First-principles data

## ScCuGa2 in Cmcm
r2SCAN meta-GGA results
lightness in the CIE L*a*b* color space: 78
CIE a*: 0.00
CIELAB b*: 3
chroma C*: 3

## Ca2Pt7AlAs3 in I-4m2
r2SCAN meta-GGA results
lightness in the CIE L*a*b* color space: 79
CIE a*: -1
CIELAB b*: 6
chroma C*: 6